Cd2Si2PSb3 [No. 5]
functional: PBEsol
unit cell volume: 435.9 Å³
number of formula units Z: 2